First-principles data

When Fe2Pd8Te (C2/m, No. 12) is calculated with r2SCAN (remark: metallic, and in good metals electrons carry most of the heat), the bulk over shear modulus is 3.93, the longitudinal sound speed is 4.40 km/s, the transverse sound speed is 1.92 km/s, the mean sound speed is 2.17 km/s, the Debye temperature is 260 K and the minimum lattice thermal conductivity is 0.74 W/(m K).
We ran r²SCAN+rVV10 on rhombohedral Ge4Sb2Te7 and found that its bulk over shear modulus is 1.37, its longitudinal sound speed is 3.52 km/s, its transverse sound speed is 2.14 km/s, its mean sound speed is 2.37 km/s, its Debye temperature is 230 K and its minimum lattice thermal conductivity is 0.46 W/(m K).
When KGd(CO3)2 (C2/c, No. 15) is calculated with r2SCAN, the bulk over shear modulus is 2.27, the longitudinal sound speed is 4.78 km/s, the transverse sound speed is 2.52 km/s, the mean sound speed is 2.82 km/s, the Debye temperature is 354 K and the minimum lattice thermal conductivity is 0.97 W/(m K).
When Sr2Ir4Ga3Ge (P-4m2, No. 115) is calculated with r2SCAN (remark: metallic, and in good metals electrons carry most of the heat), the bulk over shear modulus is 3.20, the longitudinal sound speed is 4.05 km/s, the transverse sound speed is 1.90 km/s, the mean sound speed is 2.14 km/s, the Debye temperature is 239 K and the minimum lattice thermal conductivity is 0.61 W/(m K).
We ran r²SCAN+U on MnHf4(PO4)6 (R-3, No. 148) and found that its bulk over shear modulus is 2.11, its longitudinal sound speed is 6.17 km/s, its transverse sound speed is 3.33 km/s, its mean sound speed is 3.71 km/s, its Debye temperature is 458 K and its minimum lattice thermal conductivity is 1.2 W/(m K).
When Mg4Rh7Sb6 (Im-3m, No. 229) is calculated with r2SCAN (remark: metallic, and in good metals electrons carry most of the heat), the bulk over shear modulus is 1.94, the longitudinal sound speed is 5.11 km/s, the transverse sound speed is 2.82 km/s, the mean sound speed is 3.15 km/s, the Debye temperature is 357 K and the minimum lattice thermal conductivity is 0.87 W/(m K).
When Sr8PdN4 (R-3m, No. 166) is calculated with r²SCAN+rVV10 (remark: metallic, and in good metals electrons carry most of the heat), the bulk over shear modulus is 2.00, the longitudinal sound speed is 3.77 km/s, the transverse sound speed is 2.07 km/s, the mean sound speed is 2.31 km/s, the Debye temperature is 227 K and the minimum lattice thermal conductivity is 0.48 W/(m K).
We ran r2SCAN on Sr2TiPt4Ge3 (P-4m2, No. 115) (remark: metallic, and in good metals electrons carry most of the heat) and found that its bulk over shear modulus is 3.57, its longitudinal sound speed is 3.91 km/s, its transverse sound speed is 1.76 km/s, its mean sound speed is 1.99 km/s, its Debye temperature is 219 K and its minimum lattice thermal conductivity is 0.57 W/(m K).
When LaYPd4Ge2 (P-6m2) is calculated with r2SCAN (remark: metallic, and in good metals electrons carry most of the heat), the bulk over shear modulus is 2.94, the longitudinal sound speed is 4.22 km/s, the transverse sound speed is 2.04 km/s, the mean sound speed is 2.30 km/s, the Debye temperature is 254 K and the minimum lattice thermal conductivity is 0.64 W/(m K).
When ReBe2 (P63/mmc, No. 194) is calculated with r2SCAN (remark: metallic, and in good metals electrons carry most of the heat), the bulk over shear modulus is 1.34, the longitudinal sound speed is 6.62 km/s, the transverse sound speed is 4.05 km/s, the mean sound speed is 4.47 km/s, the Debye temperature is 624 K and the minimum lattice thermal conductivity is 1.8 W/(m K).
We ran r2SCAN on Na9Sn4 (P63/mmc, No. 194) (remark: metallic, and in good metals electrons carry most of the heat) and found that its bulk over shear modulus is 1.77, its longitudinal sound speed is 3.32 km/s, its transverse sound speed is 1.89 km/s, its mean sound speed is 2.10 km/s, its Debye temperature is 206 K and its minimum lattice thermal conductivity is 0.43 W/(m K).
We ran r²SCAN+rVV10 on Er6NiI10 (P-1) and found that its bulk over shear modulus is 1.43, its longitudinal sound speed is 2.65 km/s, its transverse sound speed is 1.59 km/s, its mean sound speed is 1.76 km/s, its Debye temperature is 160 K and its minimum lattice thermal conductivity is 0.30 W/(m K).